Simulation summary

rubidium calcium cobalt chloride (RbCaCoCl5) in C2/c was studied in r2SCAN+U+rVV10 shifted to the HSE06 gap, where its threshold energy for direct absorption of 1 per micrometer equals 4.82 eV, its calculated E_onset − Eg equals 0.05 eV, its threshold energy for direct absorption of 10 per micrometer equals 5.53 eV, its α_dir(589 nm) equals 0.00 per μm and its maximum theoretical PV efficiency for a 0.5-micrometer-thick absorber (direct absorption only) equals 0.0 %.
Within r2SCAN+rVV10 shifted to the HSE06 gap, NpOBr in P4/nmm is found to have a threshold energy for direct absorption of 1 per micrometer of 2.86 eV, a calculated E_onset − Eg of 0.19 eV, a threshold energy for direct absorption of 10 per micrometer of 2.87 eV, an α_dir(589 nm) of 0.00 per μm and a maximum theoretical PV efficiency for a 0.5-micrometer-thick absorber (direct absorption only) of 5.8 %.
C2H12N6O8S2Zn in I-42d was studied in r2SCAN+rVV10 shifted to the HSE06 gap, where its threshold energy for direct absorption of 1 per micrometer equals 7.24 eV, its calculated E_onset − Eg equals 0.70 eV, its threshold energy for direct absorption of 10 per micrometer equals 7.47 eV, its α_dir(589 nm) equals 0.00 per μm and its maximum theoretical PV efficiency for a 0.5-micrometer-thick absorber (direct absorption only) equals 0.0 %.
Within r2SCAN+rVV10 shifted to the HSE06 gap, sodium thallium holmium iodide (Na2TlHoI6) in R3 (remark: 4f levels left out) is found to have a threshold energy for direct absorption of 1 per micrometer of 3.98 eV, a calculated E_onset − Eg of 0.15 eV, a threshold energy for direct absorption of 10 per micrometer of 4.02 eV, an α_dir(589 nm) of 0.00 per μm and a maximum theoretical PV efficiency for a 0.5-micrometer-thick absorber (direct absorption only) of 0.0 %.
C7H16F3NO3S in P-1 was studied in r2SCAN+rVV10 shifted to the HSE06 gap, where its threshold energy for direct absorption of 1 per micrometer equals 8.74 eV, its calculated E_onset − Eg equals 0.87 eV, its threshold energy for direct absorption of 10 per micrometer equals 9.21 eV, its α_dir(589 nm) equals 0.00 per μm and its maximum theoretical PV efficiency for a 0.5-micrometer-thick absorber (direct absorption only) equals 0.0 %.
C12H9ClN4Pt in C2/c was studied in r2SCAN+rVV10 shifted to the HSE06 gap, where its threshold energy for direct absorption of 1 per micrometer equals 3.56 eV, its calculated E_onset − Eg equals 0.04 eV, its threshold energy for direct absorption of 10 per micrometer equals 3.63 eV, its α_dir(589 nm) equals 0.00 per μm and its maximum theoretical PV efficiency for a 0.5-micrometer-thick absorber (direct absorption only) equals 1.1 %.
Within r2SCAN+U shifted to the HSE06 gap, Fe4Li2O3F8 in P-1 is found to have a threshold energy for direct absorption of 1 per micrometer of 3.73 eV, a calculated E_onset − Eg of 0.02 eV, a threshold energy for direct absorption of 10 per micrometer of 3.95 eV, an α_dir(589 nm) of 0.00 per μm and a maximum theoretical PV efficiency for a 0.5-micrometer-thick absorber (direct absorption only) of 0.4 %.
wolframite WNiO4 was studied in r2SCAN+U shifted to the HSE06 gap, where its threshold energy for direct absorption of 1 per micrometer equals 4.16 eV, its calculated E_onset − Eg equals 0.18 eV, its threshold energy for direct absorption of 10 per micrometer equals 4.27 eV, its α_dir(589 nm) equals 0.00 per μm and its maximum theoretical PV efficiency for a 0.5-micrometer-thick absorber (direct absorption only) equals 0.0 %.
TlLi2I2Br in P-4m2 was studied in r2SCAN+rVV10 shifted to the HSE06 gap, where its threshold energy for direct absorption of 1 per micrometer equals 4.20 eV, its calculated E_onset − Eg equals 0.52 eV, its threshold energy for direct absorption of 10 per micrometer equals 4.47 eV, its α_dir(589 nm) equals 0.00 per μm and its maximum theoretical PV efficiency for a 0.5-micrometer-thick absorber (direct absorption only) equals 0.0 %.
rubidium lead indium oxide (Rb3PbIn3O8) in R-3m was studied in r2SCAN shifted to the HSE06 gap, where its threshold energy for direct absorption of 1 per micrometer equals 3.43 eV, its calculated E_onset − Eg equals 0.38 eV, its threshold energy for direct absorption of 10 per micrometer equals 4.02 eV, its α_dir(589 nm) equals 0.00 per μm and its maximum theoretical PV efficiency for a 0.5-micrometer-thick absorber (direct absorption only) equals 1.6 %.
ZnBeO2 in I-42d was studied in r2SCAN shifted to the HSE06 gap, where its threshold energy for direct absorption of 1 per micrometer equals 4.68 eV, its calculated E_onset − Eg equals 0.06 eV, its threshold energy for direct absorption of 10 per micrometer equals 5.42 eV, its α_dir(589 nm) equals 0.00 per μm and its maximum theoretical PV efficiency for a 0.5-micrometer-thick absorber (direct absorption only) equals 0.0 %.
VSrK2B5O12 in P2_1 was studied in r2SCAN shifted to the HSE06 gap, where its threshold energy for direct absorption of 1 per micrometer equals 5.70 eV, its calculated E_onset − Eg equals 0.02 eV, its threshold energy for direct absorption of 10 per micrometer equals 5.71 eV, its α_dir(589 nm) equals 0.00 per μm and its maximum theoretical PV efficiency for a 0.5-micrometer-thick absorber (direct absorption only) equals 0.0 %.
Within r2SCAN shifted to the HSE06 gap, AgPdB2F8 in C2/m is found to have a threshold energy for direct absorption of 1 per micrometer of 5.09 eV, a calculated E_onset − Eg of 1.72 eV, a threshold energy for direct absorption of 10 per micrometer of 7.73 eV, an α_dir(589 nm) of 0.00 per μm and a maximum theoretical PV efficiency for a 0.5-micrometer-thick absorber (direct absorption only) of 0.1 %.
Cs6HF5 in C2/m was studied in r2SCAN+rVV10 shifted to the HSE06 gap, where its threshold energy for direct absorption of 1 per micrometer equals 5.21 eV, its calculated E_onset − Eg equals 0.55 eV, its threshold energy for direct absorption of 10 per micrometer equals 5.32 eV, its α_dir(589 nm) equals 0.00 per μm and its maximum theoretical PV efficiency for a 0.5-micrometer-thick absorber (direct absorption only) equals 0.0 %.
Within r2SCAN shifted to the HSE06 gap, Y2SrSi3O10 in P2_1/m is found to have a threshold energy for direct absorption of 1 per micrometer of 6.97 eV, a calculated E_onset − Eg of 0.52 eV, a threshold energy for direct absorption of 10 per micrometer of 7.85 eV, an α_dir(589 nm) of 0.00 per μm and a maximum theoretical PV efficiency for a 0.5-micrometer-thick absorber (direct absorption only) of 0.0 %.
Within r2SCAN shifted to the HSE06 gap, Cs2Na12S7 in P-3 is found to have a threshold energy for direct absorption of 1 per micrometer of 3.31 eV, a calculated E_onset − Eg of 0.47 eV, a threshold energy for direct absorption of 10 per micrometer of 4.28 eV, an α_dir(589 nm) of 0.00 per μm and a maximum theoretical PV efficiency for a 0.5-micrometer-thick absorber (direct absorption only) of 2.8 %.
Tl5BiF8 in R-3m was studied in r2SCAN shifted to the HSE06 gap, where its threshold energy for direct absorption of 1 per micrometer equals 4.38 eV, its calculated E_onset − Eg equals 0.01 eV, its threshold energy for direct absorption of 10 per micrometer equals 4.85 eV, its α_dir(589 nm) equals 0.00 per μm and its maximum theoretical PV efficiency for a 0.5-micrometer-thick absorber (direct absorption only) equals 0.0 %.
ZrCs2Br2F4 in I4/mmm was studied in r2SCAN+rVV10 shifted to the HSE06 gap, where its threshold energy for direct absorption of 1 per micrometer equals 5.77 eV, its calculated E_onset − Eg equals 0.03 eV, its threshold energy for direct absorption of 10 per micrometer equals 5.88 eV, its α_dir(589 nm) equals 0.00 per μm and its maximum theoretical PV efficiency for a 0.5-micrometer-thick absorber (direct absorption only) equals 0.0 %.
PuCs2Br2Cl4 in I4/mmm was studied in r2SCAN+rVV10 shifted to the HSE06 gap, where its threshold energy for direct absorption of 1 per micrometer equals 3.42 eV, its calculated E_onset − Eg equals 0.61 eV, its threshold energy for direct absorption of 10 per micrometer equals 4.34 eV, its α_dir(589 nm) equals 0.00 per μm and its maximum theoretical PV efficiency for a 0.5-micrometer-thick absorber (direct absorption only) equals 0.4 %.
bismuth indium tantalum oxide (Bi2InTaO7) in Imma was studied in r2SCAN shifted to the HSE06 gap + spin-orbit coupling, where its threshold energy for direct absorption of 1 per micrometer equals 3.16 eV, its calculated E_onset − Eg equals 0.31 eV, its threshold energy for direct absorption of 10 per micrometer equals 3.53 eV, its α_dir(589 nm) equals 0.00 per μm and its maximum theoretical PV efficiency for a 0.5-micrometer-thick absorber (direct absorption only) equals 3.1 %.
C30H38N6O4 in P-1 was studied in r2SCAN+rVV10 shifted to the HSE06 gap, where its threshold energy for direct absorption of 1 per micrometer equals 3.89 eV, its calculated E_onset − Eg equals 0.09 eV, its threshold energy for direct absorption of 10 per micrometer equals 4.28 eV, its α_dir(589 nm) equals 0.00 per μm and its maximum theoretical PV efficiency for a 0.5-micrometer-thick absorber (direct absorption only) equals 0.1 %.
barium neodymium rhenium nitride (BaNdReN4) in P2_1/m was studied in r2SCAN shifted to the HSE06 gap (remark: 4f levels left out), where its threshold energy for direct absorption of 1 per micrometer equals 3.40 eV, its calculated E_onset − Eg equals 0.25 eV, its threshold energy for direct absorption of 10 per micrometer equals 3.90 eV, its α_dir(589 nm) equals 0.00 per μm and its maximum theoretical PV efficiency for a 0.5-micrometer-thick absorber (direct absorption only) equals 1.8 %.
Within r2SCAN shifted to the HSE06 gap, CsReO4 in Pnma is found to have a threshold energy for direct absorption of 1 per micrometer of 6.06 eV, a calculated E_onset − Eg of 0.03 eV, a threshold energy for direct absorption of 10 per micrometer of 6.10 eV, an α_dir(589 nm) of 0.00 per μm and a maximum theoretical PV efficiency for a 0.5-micrometer-thick absorber (direct absorption only) of 0.0 %.
Within r2SCAN shifted to the HSE06 gap, AuK6H2F3 in C2/m is found to have a threshold energy for direct absorption of 1 per micrometer of 3.55 eV, a calculated E_onset − Eg of 0.15 eV, a threshold energy for direct absorption of 10 per micrometer of 3.57 eV, an α_dir(589 nm) of 0.00 per μm and a maximum theoretical PV efficiency for a 0.5-micrometer-thick absorber (direct absorption only) of 1.0 %.